Calculated properties

B₇P₂As₃Sb₂ [R3m, rhombohedral], silicon substitutional on boron (Si_B) (next to 1 As and 3 P), sublattice concentration 1/28 | DFT-r2SCAN | substitution energy 1.24 eV
B2 PdCu [Pm3̄m, cubic], ruthenium substitutional on copper (Ru_Cu), sublattice concentration 1/16 | PET-OMat-S (machine-learned potential) | substitution energy 1.41 eV
BaYCuTe₃ (barium yttrium copper telluride) [Cmcm, orthorhombic], bromine substitutional on tellurium (Br_Te) (6-fold site), sublattice concentration 1/18 | DFT-HSE06 (remark: doubtful: it includes the strain energy of another functional's geometry) | substitution energy 0.28 eV
Ti3O4 [I4/mmm], N substituting for O (4-fold site), 1 in 20 | SevenNet-0 (machine-learned potential) | substitution energy 2.37 eV
HfZr2TiS8 [P1], Br substituting for S (site 8 of 8), 1 in 16 | rVV10 (remark: doubtful: it relaxed to a cell whose proportions differ from the given one's by over 8%) | substitution energy 0.11 eV
NaGaGeS₄ [I4̄, tetragonal], iron substitutional on germanium (Fe_Ge), sublattice concentration 1/4 | DFT-PBEsol | substitution energy 1.28 eV
fluorite-type PtSn₂ [Fm3̄m, cubic], gold substitutional on tin (Au_Sn), sublattice concentration 1/16 | DFT-HSE06 (remark: doubtful: it includes the strain energy of another functional's geometry) | substitution energy 0.29 eV
CuAl₂Se₄ (copper aluminum selenide) [P4̄2m, tetragonal], antimony substitutional on selenium (Sb_Se), sublattice concentration 1/16 | PET-OMat-S (machine-learned potential) | substitution energy 1.37 eV
Y3CuAl3Si2 [P31m], Cd substituting for Al, 1 in 9 | DFT-r2SCAN | substitution energy 0.46 eV
PbFCl-type calcium hydride chloride [P4/nmm, tetragonal], oxygen substitutional on chlorine (O_Cl), sublattice concentration 1/16 | AM05 (remark: doubtful: it includes the strain energy of another functional's geometry) | substitution energy 1.98 eV
rock-salt gallium mononitride [Fm3̄m, cubic], platinum substitutional on gallium (Pt_Ga), sublattice concentration 1/27 | PET-OMat-S (machine-learned potential) | substitution energy 2.53 eV
Ta4Mo5 [I4/mmm], Zr substituting for Ta, 1 in 12 | DFT (LDA) (remark: doubtful: it includes the strain energy of another functional's geometry) | substitution energy 0.47 eV
Sr-Mg-Zn compound Sr₄MgZn₃ [Pmm2, orthorhombic], calcium substitutional on strontium (Ca_Sr) (next to 7 Zn), sublattice concentration 1/16 | DFT-r2SCAN | substitution energy -0.02 eV
Ba-Au-Sn compound BaAuSn [P6₃/mmc, hexagonal], lead substitutional on tin (Pb_Sn), sublattice concentration 1/8 | r²SCAN+SOC (remark: doubtful: it includes the strain energy of another functional's geometry) | substitution energy 0.23 eV
K2B2S7 [P-1], Sr substituting for K, 1 in 8 | PET-OMat-S (machine-learned potential) | substitution energy -0.91 eV
Ag₂CdSiSe₃Te [Cm, monoclinic], copper substitutional on cadmium (Cu_Cd), sublattice concentration 1/4 | DFT (LDA) (remark: doubtful: it includes the strain energy of another functional's geometry) | substitution energy 0.85 eV